Lu8Ca3SrO16 (#26)
functional: an estimate of Ce³⁺'s light (r2SCAN+U ΔSCF and a learned potential's force constants, scaled to measurement)
estimated Ce³⁺ 5d→4f emission energy: 2.44 eV